Q: What does r²SCAN give for tetragonal CaInAlTe4 (P4/nbm, #125)?
A: The unit cell volume is 474.0 Å³ and the number of formula units Z is 2.

Q: What does PBEsol give for monoclinic Ti4CoAl3 (Cm, #8)?
A: The conventional cell volume (Z = 2) is 241.3 Å³.

Task: estimate the PBEsol result for orthorhombic NaLaHf2O6 (Pmm2, #25).
Answer: unit cell volume 135.0 Å³, number of atoms in the cell 10 and volume per atom 13.50 Å³

Task: estimate the HSE06 result for aeschynite-type CaTa2O6.
Answer: cell volume V (Z = 4) 447.8 Å³ and volume per atom 12.44 Å³

Task: estimate the r2SCAN+rVV10 result for monoclinic Cd3TeSe2 (Cc, #9).
Answer: unit cell volume (Z = 4) 727.7 Å³

Task: estimate the PBEsol result for trigonal ScYN2 (P-3m1, #164).
Answer: unit cell volume 152.7 Å³ and number of formula units Z 3

Task: estimate the PBEsol result for tetragonal MgLiBi (P4/nmm, #129).
Answer: volume of the unit cell (6 atoms) 136.4 Å³

Task: estimate the PET-OMat-S (machine-learned potential) result for rhombohedral PdSnSb2 (R3m, #160).
Answer: unit cell volume (hexagonal axes, Z = 3) 378.1 Å³ and volume per atom 31.51 Å³

Q: What does PBEsol give for orthorhombic ordered Ga0.4Al0.6Sb (Imm2, #44)?
A: The volume of the conventional unit cell (20 atoms) is 580.7 Å³.

Q: What does r²SCAN give for rhombohedral RhIr(BO3)2 (R-3, #148)?
A: The cell volume (hexagonal axes, 30 atoms) is 273.6 Å³.

Q: What does r2SCAN+rVV10 give for triclinic RhNb2O7 (P1, #1)?
A: The cell volume (Z = 3) is 403.8 Å³.

Q: What does PBEsol give for tetragonal TiRu3Al2 (P4/mmm, #123)?
A: The conventional cell volume is 81.08 Å³ and the number of formula units Z is 1.

Q: What does r²SCAN give for cubic CsRbHfF6 (F-43m, #216)?
A: The conventional cell volume (Z = 4) is 738.7 Å³.

Task: estimate the r²SCAN result for rhombohedral YGa4N5 (R3m, #160).
Answer: unit cell volume (hexagonal axes, 30 atoms) 367.5 Å³

Q: What does SCAN+rVV10 give for trigonal VMoSi3C5 (P3m1, #156)?
A: The conventional cell volume is 109.6 Å³ and the number of atoms in the cell is 10.

Q: What does PBE give for quartz (SiO2) (P3_221, #154)?
A: The cell volume V is 117.0 Å³, the number of formula units Z is 3 and the volume per atom is 13.00 Å³.